{"compound": "tetragonal TiZrSr2O6", "space_group": "No. 123", "method": "PBEsol", "conventional cell volume (10 atoms) [Å³]": 129.2}
{"compound": "monoclinic Mn3CoN4", "space_group": "No. 12", "method": "r2SCAN", "cell volume (Z = 2) [Å³]": 140.6, "volume per atom [Å³]": 8.790}
{"compound": "trigonal Sn3SiC2", "space_group": "No. 156", "method": "LDA", "unit-cell volume [Å³]": 110.4, "number of formula units Z": 1}
{"compound": "orthorhombic MoTiSi4C6", "space_group": "No. 25", "method": "r2SCAN", "volume of the conventional unit cell [Å³]": 134.5, "number of atoms in the cell": 12, "volume per atom [Å³]": 11.21}
{"compound": "trigonal ZnH2CdO2Cl2", "space_group": "No. 156", "method": "r2SCAN+D4", "cell volume V (8 atoms) [Å³]": 109.6}
{"compound": "orthorhombic CuPdMg", "space_group": "No. 38", "method": "r2SCAN", "unit cell volume (156 atoms) [Å³]": 2226, "volume per atom [Å³]": 14.27}
{"compound": "monoclinic ZnMg4SeTe4", "space_group": "No. 8", "method": "PBEsol", "unit cell volume [Å³]": 614.1, "number of atoms in the cell": 20}
{"compound": "monoclinic EuTiP2O8", "space_group": "No. 5", "method": "r2SCAN", "cell volume [Å³]": 303.1, "number of atoms in the cell": 24}
{"compound": "tetragonal InLaOSe2", "space_group": "No. 129", "method": "MACE-MPA-0 (machine-learned potential)", "cell volume V (Z = 2) [Å³]": 232.3}
{"compound": "ilmenite-type nickel titanium trioxide", "method": "PBE", "unit-cell volume (hexagonal axes, Z = 6) [Å³]": 307.2, "volume per atom [Å³]": 10.24}
{"compound": "Co2Ir", "space_group": "Immm", "method": "r2SCAN", "volume of the unit cell (6 atoms) [Å³]": 74.28}
{"compound": "rhombohedral NiSr3BaO5", "space_group": "No. 160", "method": "r2SCAN+U", "unit cell volume (hexagonal axes, 30 atoms) [Å³]": 477.0, "volume per atom [Å³]": 15.90}
{"compound": "B2 AuTi", "method": "PW91", "cell volume V [Å³]": 34.94, "number of atoms in the cell": 2}
{"compound": "cubic calcium dichloride (CaCl2)", "space_group": "No. 225", "method": "CHGNet 0.3.0+D3(BJ) (machine-learned potential)", "cell volume V (Z = 4) [Å³]": 298.1}
{"compound": "tetragonal PbZrHf", "space_group": "No. 129", "method": "PBEsol", "unit cell volume (6 atoms) [Å³]": 136.6}
{"compound": "Sr2ZrTaO6", "space_group": "Fm-3m", "method": "HSE06", "conventional cell volume [Å³]": 543.7, "number of formula units Z": 4, "volume per atom [Å³]": 13.59}
{"compound": "NiGaP", "space_group": "F-43m", "method": "r2SCAN", "cell volume V (12 atoms) [Å³]": 166.8}
{"compound": "orthorhombic UCeLiSe4", "space_group": "No. 74", "method": "r2SCAN+rVV10", "cell volume (28 atoms) [Å³]": 839.4}
{"compound": "monoclinic HgAg2GeS2Te2", "space_group": "No. 5", "method": "optB88-vdW", "unit cell volume (16 atoms) [Å³]": 452.1, "volume per atom [Å³]": 28.25}
{"compound": "rhombohedral potassium metathioborate (KBS2)", "space_group": "No. 167", "method": "r2SCAN", "unit cell volume (hexagonal axes) [Å³]": 1793, "number of formula units Z": 18}
{"compound": "orthorhombic TaTi3YN5", "space_group": "No. 59", "method": "PBEsol", "unit-cell volume [Å³]": 212.2, "number of formula units Z": 2}
{"compound": "orthorhombic SnSr4GeO8", "space_group": "No. 65", "method": "MACE-MPA-0 (machine-learned potential)", "cell volume [Å³]": 400.4, "number of atoms in the cell": 28, "volume per atom [Å³]": 14.30}
{"compound": "trigonal In2Ti4BO", "space_group": "No. 164", "method": "MACE-MPA-0 (machine-learned potential)", "unit cell volume [Å³]": 122.0, "number of formula units Z": 1}
{"compound": "orthorhombic tantalum monophosphide (TaP)", "space_group": "No. 63", "method": "AM05", "unit cell volume (Z = 4) [Å³]": 118.0}